{"formula": "ZnPt2Pd9", "sg": "P4/mmm", "xc": "r2SCAN + SOC", "magnetization due to electron spin [T]": 0.20}
{"formula": "Au4SrAs2", "sg": "P42/mnm", "xc": "r2SCAN meta-GGA", "interband imaginary permittivity ε″ at 3 eV": 14, "interband imaginary permittivity ε″ at 5 eV": 6.1}
{"formula": "CuAlCl4", "sg": "I-4", "case": "Zn substituting for Cu, 20% Zn", "xc": "DFT (PBEsol)", "net magnetic moment of the simulation cell (spin only) [Bohr magnetons]": 1, "highest spin moment of any atom [Bohr magnetons]": 0.401}
{"formula": "NaBa3TaO6", "sg": "R-3c", "case": "Ba vacancy, in the growth that favours it most", "xc": "r2SCAN with HSE06 band edges", "E_form (EF at midgap) [eV]": 0.63}
{"formula": "rhombohedral Al4C3(0001) covered by rhombohedral CdCl2(0001)", "xc": "r2SCAN+rVV10", "work of separation [J/m^2]": 0.25, "shortest film–substrate distance [Å]": 3.34, "dipole potential step across the interface [eV]": -0.01}
{"formula": "tetragonal BaTiO3(100) covered by palmierite-type Ba3P2O8(0001)", "xc": "r2SCAN+rVV10", "work of separation [J/m^2]": 0.723, "shortest film–substrate distance [Å]": 2.09, "dipole potential step across the interface [eV]": -2.94}
{"formula": "Rh5Zr6Mg", "sg": "Immm", "xc": "r2SCAN meta-GGA", "interband imaginary permittivity ε″ at 0.5 eV": 123, "interband imaginary permittivity ε″ at 0.75 eV": 66, "interband imaginary permittivity ε″ at 1 eV": 42, "interband imaginary permittivity ε″ at 1.25 eV": 31, "interband imaginary permittivity ε″ at 1.5 eV": 22, "interband imaginary permittivity ε″ at 2 eV": 16}
{"formula": "Ba2GeS4", "sg": "Pnma", "xc": "r2SCAN meta-GGA", "bulk modulus B0 [GPa]": 35}